Calculated properties

r2SCAN+U predicts that MgMnO$_3$ (R$\bar{3}$) has an average on-site force constant of Mg of 171 N/m, an average on-site force constant of Mn of 483 N/m and an average on-site force constant of O of 244 N/m.
HSE06 predicts that CB electrons in TlTmS$_2$ (R$\bar{3}$m) has a thermopower at 600 K for a doping level of 1e+18 cm⁻³ of -651 μV K⁻¹, a thermopower at 600 K for a doping level of 1e+19 cm⁻³ of -453 μV K⁻¹, a thermopower at 600 K for a doping level of 1e+20 cm⁻³ of -258 μV K⁻¹ and a thermopower at 600 K for a doping level of 1e+21 cm⁻³ of -92 μV K⁻¹.